DFT results

- ZnBeS2 in Pmc21, conduction electrons: HSE06 + spin-orbit coupling Seebeck coefficient at 900 K (doping 1e+18 per cm³) -688 μV/K, Seebeck coefficient at 900 K (doping 1e+19 per cm³) -490 μV/K, Seebeck coefficient at 900 K (doping 1e+20 per cm³) -298 μV/K, Seebeck coefficient at 900 K (doping 1e+21 per cm³) -142 μV/K
- ZrCoBi in F-43m, electrons: r²SCAN + spin-orbit coupling (remark: The undoped crystal's own electrons and holes change the coefficient by 10 μV/K or more up to 10¹⁹ per cm³ at 900 K, and the second set's often at heavier doping and lower temperature too. Those values hang on the gap, and on giving electrons and holes the same relaxation time. HSE06 gives these bands a gap of 1.24 eV) Seebeck coefficient at 900 K (doping 1e+18 per cm³) -361 μV/K, Seebeck coefficient at 900 K (doping 1e+19 per cm³) -589 μV/K, Seebeck coefficient at 900 K (doping 1e+20 per cm³) -404 μV/K, Seebeck coefficient at 900 K (doping 1e+21 per cm³) -210 μV/K